Simulation summary

Task: estimate the r2SCAN+D3(BJ) result for trigonal Se in P3121.
Answer: volume of the conventional unit cell 81.38 Å³ and number of atoms in the cell 3

Q: What does DFT (PBEsol) give for Cu₄CdHgSn₂Se₄Te₄ in Amm2?
A: The volume of the conventional unit cell (32 atoms) is 855.2 Å³.

Task: estimate the PET-OMAD-S (machine-learned potential) result for Sn₃Si₅ in R3m.
Answer: volume of the conventional unit cell (hexagonal axes) 601.0 Å³ and number of formula units Z 3

Task: estimate the DFT (PBEsol) result for LiBaAs in P6̄m2.
Answer: volume of the conventional unit cell 79.46 Å³, number of formula units Z 1 and volume per atom 26.49 Å³

Task: estimate the DFT (PBEsol) result for SrBaSb in I4/mmm.
Answer: volume of the conventional unit cell (Z = 4) 451.8 Å³

Task: estimate the DFT (PBEsol) result for ZrTiSn₂ in Pmn2₁.
Answer: volume of the conventional unit cell 168.2 Å³ and number of formula units Z 2

Q: What does DFT (PBEsol) give for SnSi₆CGe₆ in R3m?
A: The volume of the conventional unit cell (hexagonal axes) is 864.3 Å³ and the number of atoms in the cell is 42.

Q: What does DFT (PBEsol) give for Te in C2/m?
A: The volume of the conventional unit cell is 187.4 Å³ and the number of atoms in the cell is 6.

Task: estimate the PET-OMAD-S (machine-learned potential) result for GeSc2Te4 in I-4m2.
Answer: volume of the conventional unit cell 391.8 Å³ and number of atoms in the cell 14

Task: estimate the DFT (r2SCAN) result for Na₂Ba₄O₄(O₂) in R3m.
Answer: volume of the conventional unit cell (hexagonal axes, 36 atoms) 664.2 Å³ and volume per atom 18.45 Å³

Task: estimate the rev-vdW-DF2 result for alpha-MgH2 in P42/mnm.
Answer: volume of the conventional unit cell 62.50 Å³ and number of atoms in the cell 6

Q: What does r2SCAN+rVV10 give for Mg₂Pt₅P₂ in P4/mmm?
A: The volume of the conventional unit cell is 137.7 Å³, the number of formula units Z is 1 and the volume per atom is 15.30 Å³.

Q: What does PBE+U give for Gd₂Pt₄Hg₂As₃ in I4₁/amd?
A: The volume of the conventional unit cell is 927.5 Å³ and the number of atoms in the cell is 44.

Task: estimate the rSCAN result for Ba₂AlAu in P3m1.
Answer: volume of the conventional unit cell (4 atoms) 168.1 Å³ and volume per atom 42.02 Å³

Task: estimate the DFT (PBEsol) result for ScTa₂In₃ in Cmmm.
Answer: volume of the conventional unit cell 235.7 Å³, number of atoms in the cell 12 and volume per atom 19.64 Å³

Q: What does SCAN give for FeSi-type OsSi in P2₁3?
A: The volume of the conventional unit cell is 105.3 Å³, the number of formula units Z is 4 and the volume per atom is 13.16 Å³.

Q: What does DFT (r2SCAN) give for Zr₃Ta₂C₅ in R3̄m?
A: The volume of the conventional unit cell (hexagonal axes) is 365.7 Å³ and the number of atoms in the cell is 30.

Q: What does DFT (r2SCAN) give for AlBiS in Pnma?
A: The volume of the conventional unit cell is 322.3 Å³ and the number of atoms in the cell is 12.

Task: estimate the DFT (r2SCAN) result for Sr3Ga2O6 in I4/mmm.
Answer: volume of the conventional unit cell 299.0 Å³ and number of atoms in the cell 22

Task: estimate the DFT-LDA result for MgLaAuP₂ in P3m1.
Answer: volume of the conventional unit cell 103.3 Å³, number of atoms in the cell 5 and volume per atom 20.66 Å³

Task: estimate the DFT (r2SCAN) result for Co₃In₂O₈ in C2/m.
Answer: volume of the conventional unit cell 269.9 Å³ and number of atoms in the cell 26

Q: What does PET-OMat-S (machine-learned potential) give for CuHg2GaS4 in I-42m?
A: The volume of the conventional unit cell (Z = 2) is 364.1 Å³.

Q: What does SevenNet-l3i5 (machine-learned potential) give for Fe₄IrIn₅ in P4/mmm (remark: doubtful: it relaxed to a cell whose proportions differ from the given one's by over 8%)?
A: The volume of the conventional unit cell (Z = 1) is 162.4 Å³.

Q: What does r2SCAN+rVV10 give for Bi₄Po₂O₉Br₂ in P4mm?
A: The volume of the conventional unit cell (Z = 1) is 289.5 Å³.